Simulation summary

According to MACE-MPA-0 (machine-learned potential), In<sub>4</sub>Cu<sub>3</sub>Au in #156 has a volume of the unit cell (Z = 1) of 158.3 Å³ and a volume per atom of 19.79 Å³.
According to DFT-PBE, YW2B6 in Immm has a cell volume V of 187.9 Å³ and a number of formula units Z of 2.
According to hybrid DFT (HSE06), V2TaGe6 in C222 has a unit-cell volume (18 atoms) of 266.9 Å³.
At the DFT-PBEsol level, PbSb<sub>2</sub>Te<sub>4</sub> in #119 shows a unit cell volume of 488.4 Å³ and a number of atoms in the cell of 14.
According to DFT (r2SCAN), AlZnCu<sub>2</sub>Pt<sub>2</sub>Ti<sub>2</sub> in #115 has a conventional cell volume (Z = 1) of 113.5 Å³.
According to hybrid DFT (HSE06), ZrSe in P4/nmm has a cell volume (Z = 2) of 81.39 Å³ and a volume per atom of 20.35 Å³.
According to GAM, Sc<sub>2</sub>AsPO<sub>8</sub> in #38 has a unit cell volume of 306.8 Å³, a number of formula units Z of 2 and a volume per atom of 12.78 Å³.
According to rVV10, ReMoS<sub>4</sub> in #59 has a cell volume V (12 atoms) of 220.5 Å³.
According to PET-OMATPES (a learned potential that was trained on r²SCAN), at its own relaxed structure and not DFT's, monoclinic ZrLi<sub>2</sub>O<sub>3</sub> has a unit-cell volume (24 atoms) of 241.7 Å³.
At the DFT-PBE level, TlCs<sub>3</sub>TeS in #2 shows a volume of the unit cell of 569.5 Å³ and a number of atoms in the cell of 12.
According to DFT (r2SCAN), Mn2IrB2 in Cmmm has a cell volume V (Z = 2) of 100.7 Å³.
At the DFT-PBE level, Be<sub>12</sub>Ti in #139 shows a cell volume V (26 atoms) of 222.8 Å³.
According to DFT-PBEsol, Au5Si3 in P4/mmm has a unit cell volume of 131.9 Å³ and a number of formula units Z of 1.
According to r²SCAN+D3(BJ), Se in #4 has a cell volume V (4 atoms) of 113.7 Å³.
According to GAM, Pb<sub>6</sub>Te<sub>3</sub>Se<sub>2</sub>S in #25 (remark: doubtful: the cells may differ in a second way, such as a distortion that only some of them made, so their differences needn't come from the stated change) has a volume of the conventional unit cell (12 atoms) of 436.0 Å³.
At the DFT (r2SCAN) level, Sc<sub>3</sub>Se<sub>8</sub> in #148 shows a unit cell volume (hexagonal axes) of 829.6 Å³ and a number of atoms in the cell of 33.
At the PBEsol+D3 level, Bi<sub>3</sub>O<sub>4</sub>Br in #123 shows a volume of the conventional unit cell (Z = 1) of 140.5 Å³ and a volume per atom of 17.56 Å³.
According to DFT (r2SCAN), ordered Hg<sub>0.4</sub>Cd<sub>0.6</sub>Te in #160 has a unit-cell volume (hexagonal axes) of 1062 Å³ and a number of atoms in the cell of 30.
According to DFT (r2SCAN), RbRhF4 in C2/c has a conventional cell volume (24 atoms) of 360.5 Å³.
At the DFT (r2SCAN) level, AlTa<sub>2</sub>C in #63 shows a volume of the unit cell of 228.3 Å³, a number of atoms in the cell of 16 and a volume per atom of 14.27 Å³.
At the PET-OMAD-S (machine-learned potential) level, TiWTa<sub>4</sub>C<sub>6</sub> in #156 shows a unit cell volume of 127.9 Å³ and a number of formula units Z of 1.
According to PET-OMat-S (machine-learned potential), Au<sub>5</sub>Ir in #12 has a unit-cell volume (Z = 2) of 207.6 Å³ and a volume per atom of 17.30 Å³.
At the DFT-PBEsol level, rutile SnO<sub>2</sub> in #136 shows a volume of the conventional unit cell of 72.70 Å³, a number of atoms in the cell of 6 and a volume per atom of 12.12 Å³.
At the DFT (LDA) level, Sn3CuO4 in Amm2 shows a unit cell volume (16 atoms) of 261.8 Å³.
According to SevenNet-l3i5 (machine-learned potential), TaCo2Al in Fm-3m has a unit cell volume of 211.2 Å³ and a number of formula units Z of 4.
According to DFT-PBEsol, CuTe2 in Pnnm has a unit cell volume of 142.8 Å³ and a number of formula units Z of 2.
According to DFT (r2SCAN), TlPu(AsO4)2 in C2/m has a volume of the unit cell of 421.9 Å³ and a number of formula units Z of 2.
According to DFT-PBEsol, RuZrSr<sub>2</sub>O<sub>6</sub> in #225 has a cell volume V (40 atoms) of 515.8 Å³.
According to HISS, Ca2Si3 in Immm has a unit cell volume (10 atoms) of 207.4 Å³.
At the MACE-MPA-0 (machine-learned potential) level, CuLa<sub>2</sub>N<sub>3</sub> in #71 shows a volume of the conventional unit cell of 181.5 Å³ and a number of atoms in the cell of 12.
According to DFT (r2SCAN), Hf<sub>2</sub>LuN in #65 has a volume of the unit cell of 148.6 Å³ and a number of formula units Z of 2.
At the DFT (r2SCAN) level, In<sub>9</sub>LaCa<sub>2</sub> in #123 shows a conventional cell volume of 313.3 Å³ and a number of atoms in the cell of 12.